DFT results

Compound & Symmetry & Theory & Result \\
\hline
K$_{2}$Cr$_{3}$Cl$_{2}$F$_{6}$ & P2$_{1}$/c, no. 14 & r²SCAN+U & EFG V$_{zz}$ (K) -0.34 ×10²¹ V/m²; electric field gradient asymmetry η at the potassium nucleus 0.40; magnitude of the K quadrupole coupling constant 0.502 MHz; highest NQR transition frequency for K 0.258 MHz; EFG V$_{zz}$ (Cl) 4.85 ×10²¹ V/m²; electric field gradient asymmetry η at the chlorine nucleus 0.80 \\
AcVO4 & I41/amd & DFT-r2SCAN & EFG V$_{zz}$ (Ac) -4.66 ×10²¹ V/m²; electric field gradient asymmetry η at the actinium nucleus 0.00; EFG V$_{zz}$ (V) -4.52 ×10²¹ V/m²; electric field gradient asymmetry η at the vanadium nucleus 0.00; magnitude of the V quadrupole coupling constant 5.69 MHz; highest NQR transition frequency for V 1.22 MHz \\
YGeSi & Cmcm, no. 63 & DFT-r2SCAN & EFG V$_{zz}$ (Si) -1.92 ×10²¹ V/m²; electric field gradient asymmetry η at the silicon nucleus 0.38 \\
barium uranium titanium oxide BaUTiO$_{6}$ & P2$_{1}$/c, no. 14 & DFT-r2SCAN & EFG V$_{zz}$ (Ti) 2.01 ×10²¹ V/m²; electric field gradient asymmetry η at the titanium nucleus 0.62; magnitude of the Ti quadrupole coupling constant 12.0 MHz; highest NQR transition frequency for Ti 2.46 MHz \\
HfPdAg & P4/nmm & DFT-r2SCAN & EFG V$_{zz}$ (Hf) 5.98 ×10²¹ V/m²; electric field gradient asymmetry η at the hafnium nucleus 0.00; magnitude of the Hf quadrupole coupling constant 487 MHz; highest NQR transition frequency for Hf 104 MHz; EFG V$_{zz}$ (Pd) -6.97 ×10²¹ V/m²; electric field gradient asymmetry η at the palladium nucleus 0.00 \\
Sr3Ir3Si2 & Pnma & DFT-r2SCAN & EFG V$_{zz}$ (Si) 2.26 ×10²¹ V/m²; electric field gradient asymmetry η at the silicon nucleus 0.81 \\
SrMgCu intermetallic & Immm, no. 71 & DFT-r2SCAN & EFG V$_{zz}$ (Sr) 1.27 ×10²¹ V/m²; electric field gradient asymmetry η at the strontium nucleus 0.32; magnitude of the Sr quadrupole coupling constant 9.39 MHz; highest NQR transition frequency for Sr 1.55 MHz; EFG V$_{zz}$ (Mg) 0.66 ×10²¹ V/m²; electric field gradient asymmetry η at the magnesium nucleus 0.18 \\
In$_{2}$SiTe & I-42d, no. 122 & r²SCAN+rVV10 & EFG V$_{zz}$ (Te) -2.65 ×10²¹ V/m²; electric field gradient asymmetry η at the tellurium nucleus 0.00 \\
lanthanum zinc rhodium oxide La$_{2}$ZnRhO$_{6}$ & R-3, no. 148 & DFT-r2SCAN & EFG V$_{zz}$ (La) 10.9 ×10²¹ V/m²; electric field gradient asymmetry η at the lanthanum nucleus 0.28; magnitude of the La quadrupole coupling constant 54.5 MHz; highest NQR transition frequency for La 11.6 MHz; EFG V$_{zz}$ (Zn) 1.46 ×10²¹ V/m²; electric field gradient asymmetry η at the zinc nucleus 0.33 \\
BaNiZn$_{4}$ intermetallic & Immm, no. 71 & DFT-r2SCAN & EFG V$_{zz}$ (Ba) 7.71 ×10²¹ V/m²; electric field gradient asymmetry η at the barium nucleus 0.26; magnitude of the Ba quadrupole coupling constant 44.0 MHz; highest NQR transition frequency for Ba 22.2 MHz; EFG V$_{zz}$ (Ni) -5.20 ×10²¹ V/m²; electric field gradient asymmetry η at the nickel nucleus 0.79 \\
CrTa2O5N & Pc & r²SCAN+U & EFG V$_{zz}$ (Cr) -2.91 ×10²¹ V/m²; electric field gradient asymmetry η at the chromium nucleus 0.53; magnitude of the Cr quadrupole coupling constant 10.6 MHz; highest NQR transition frequency for Cr 5.53 MHz; EFG V$_{zz}$ (N) -2.91 ×10²¹ V/m²; electric field gradient asymmetry η at the nitrogen nucleus 0.43 \\
LiGaSi2O6 & C2/c & DFT-r2SCAN & EFG V$_{zz}$ (Li) -0.095 ×10²¹ V/m²; electric field gradient asymmetry η at the lithium nucleus 0.33; magnitude of the Li quadrupole coupling constant 0.092 MHz; highest NQR transition frequency for Li 0.047 MHz; EFG V$_{zz}$ (Ga) -1.57 ×10²¹ V/m²; electric field gradient asymmetry η at the gallium nucleus 0.40 \\
SrVHO$_{2}$ & P4/mmm, no. 123 & DFT-r2SCAN & EFG V$_{zz}$ (Sr) -3.29 ×10²¹ V/m²; electric field gradient asymmetry η at the strontium nucleus 0.00; magnitude of the Sr quadrupole coupling constant 24.2 MHz; highest NQR transition frequency for Sr 4.04 MHz; EFG V$_{zz}$ (V) -3.45 ×10²¹ V/m²; electric field gradient asymmetry η at the vanadium nucleus 0.00 \\
Au$_{2}$InGa intermetallic & P2$_{1}$/m, no. 11 & DFT-r2SCAN & EFG V$_{zz}$ (In) 3.70 ×10²¹ V/m²; electric field gradient asymmetry η at the indium nucleus 0.20; magnitude of the In quadrupole coupling constant 69.0 MHz; highest NQR transition frequency for In 11.5 MHz; EFG V$_{zz}$ (Ga) 3.11 ×10²¹ V/m²; electric field gradient asymmetry η at the gallium nucleus 0.86 \\
YAl$_{11}$ intermetallic & I4$_{1}$/amd, no. 141 & DFT-r2SCAN & EFG V$_{zz}$ (Y) 0.93 ×10²¹ V/m²; electric field gradient asymmetry η at the yttrium nucleus 0.00 \\
potassium sodium lead fluoride K$_{2}$NaPbF$_{6}$ & P2$_{1}$/c, no. 14 & DFT-r2SCAN & EFG V$_{zz}$ (K) -1.18 ×10²¹ V/m²; electric field gradient asymmetry η at the potassium nucleus 0.34; magnitude of the K quadrupole coupling constant 1.72 MHz; highest NQR transition frequency for K 0.878 MHz; EFG V$_{zz}$ (Na) -0.154 ×10²¹ V/m²; electric field gradient asymmetry η at the sodium nucleus 0.21 \\